We ran a learned potential, quasi-harmonic to first order, at constant pressure, on a structure that the potential relaxed and DFT didn't on Ag₃CuTeS in P2₁ and found that its heat capacity at constant pressure at 300 K by a learned potential is 150.0 J/(mol K). We ran a learned potential, quasi-harmonic to first order, at constant pressure, without any electrons' part, on a structure that the potential relaxed and DFT didn't on Mg₃HfNi₈Ga₄ in Pm3̄m and found that its heat capacity at constant pressure at 300 K by a learned potential is 382 J/(mol K).